LiY2AgSe4 (P2/m) by r²SCAN+SOC => spin-orbit-induced spin splitting in the valence band 0.00 meV, spin-splitting coefficient αVB 0.00 eV Å, conduction-band spin splitting 0.00 meV, k-linear conduction-band spin-splitting coefficient 0.00 eV Å
orthorhombic Na2Cd(PO4)F (Pnma) by r²SCAN+SOC => spin-orbit-induced spin splitting in the valence band 0.00 meV, spin-splitting coefficient αVB 0.00 eV Å, conduction-band spin splitting 0.00 meV, k-linear conduction-band spin-splitting coefficient 0.00 eV Å
monoclinic NaPb2ICl4 (C2/m) by r²SCAN+SOC => spin-orbit-induced spin splitting in the valence band 0.00 meV, spin-splitting coefficient αVB 0.00 eV Å, conduction-band spin splitting 0.00 meV, k-linear conduction-band spin-splitting coefficient 0.00 eV Å
SrNb2O6 (P21/c) by r²SCAN+SOC => spin-orbit-induced spin splitting in the valence band 0.00 meV, spin-splitting coefficient αVB 0.00 eV Å, conduction-band spin splitting 0.00 meV, k-linear conduction-band spin-splitting coefficient 0.00 eV Å